Simulation summary

At the GGA-PBEsol level, In2GaAlSb4 (space group P3m1) shows a unit cell volume of 260.5 Å³ and a number of formula units Z of 1.

According to r²SCAN, Sn3Cd2O8 (space group C2/m, No. 12) has a cell volume (Z = 2) of 353.3 Å³.

At the r²SCAN level, CoFe3Cr4Mn3Si5 (space group R3m, No. 160) (remark: doubtful) shows a unit cell volume (hexagonal axes) of 560.6 Å³ and a number of atoms in the cell of 48.

At the r²SCAN level, double perovskite MoNiBa2O6 (space group Fm-3m, No. 225) (remark: not the ground state) shows a unit cell volume (Z = 4) of 521.8 Å³.

At the r2SCAN+rVV10 level, BiIn4As3 (space group P-43m, No. 215) shows a cell volume (8 atoms) of 243.0 Å³ and a volume per atom of 30.38 Å³.

According to AM05, AuYSi (space group P-6m2, No. 187) has a unit-cell volume (Z = 1) of 58.85 Å³ and a volume per atom of 19.62 Å³.

According to PET-OMat-S (machine-learned potential), Ga4Al2PBi3Sb2 (space group P1, No. 1) has a unit cell volume of 360.5 Å³ and a number of formula units Z of 1.

At the r2SCAN+rVV10 level, TaHfBa2O6 (space group Fm-3m, No. 225) shows a volume of the conventional unit cell (Z = 4) of 560.0 Å³ and a volume per atom of 14.00 Å³.

At the r2SCAN+rVV10 level, IrTh3O4H5 (space group P4/mbm, No. 127) shows a cell volume of 293.5 Å³ and a number of atoms in the cell of 26.

At the r2SCAN+rVV10 level, Nb2AgSe2S4 (space group C2/m, No. 12) shows a unit cell volume (Z = 2) of 375.1 Å³.

According to r²SCAN, Sn7Ag24Co (space group Imm2, No. 44) has a unit-cell volume (Z = 2) of 1183 Å³ and a volume per atom of 18.49 Å³.

At the WC level, ZnPdSc2 (space group Fm-3m, No. 225) shows a cell volume (16 atoms) of 284.2 Å³.

According to r²SCAN, Cu2ZrAs2 (space group P-3m1, No. 164) has a conventional cell volume (5 atoms) of 85.45 Å³ and a volume per atom of 17.09 Å³.

At the r2SCAN+rVV10+SOC level, WHfSe4 (space group P-3m1, No. 164) shows a cell volume V (12 atoms) of 273.0 Å³.

At the vdW-DF3-opt1 level, NbTaMg4N6 (space group C2, No. 5) shows a conventional cell volume of 293.2 Å³ and a number of formula units Z of 2.

At the r²SCAN level, CdBaOS (space group Cmcm, No. 63) shows a unit cell volume (16 atoms) of 348.5 Å³.

According to MACE-MPA-0 (machine-learned potential), hcp Ta (space group P63/mmc, No. 194) has a cell volume of 37.12 Å³ and a number of atoms in the cell of 2.

At the HSE level, HgBi2 (space group P-3m1) (remark: doubtful: it relaxed to a cell whose proportions differ from the given one's by over 8%) shows a unit cell volume (3 atoms) of 103.3 Å³.

At the r²SCAN level, TiGe3N5 (space group P3m1) shows a cell volume (Z = 2) of 218.5 Å³.

At the r2SCAN+rVV10 level, HfSiTe (space group P4/nmm) shows a conventional cell volume (6 atoms) of 132.9 Å³ and a volume per atom of 22.15 Å³.

At the DFT-LDA level, Zn2Hg3Se5 (space group R3m, No. 160) shows a unit cell volume (hexagonal axes) of 765.8 Å³ and a number of atoms in the cell of 30.

According to BEEF-vdW, SnNi6W (space group P4/mmm, No. 123) has a unit cell volume (8 atoms) of 101.6 Å³.

At the PET-OMAD-S (machine-learned potential) level, Al12Hf (space group Fm-3m, No. 225) shows a conventional cell volume (52 atoms) of 1257 Å³ and a volume per atom of 24.17 Å³.

According to r²SCAN, Pt2Ba (space group P6/mmm, No. 191) has a unit-cell volume of 77.64 Å³ and a number of formula units Z of 1.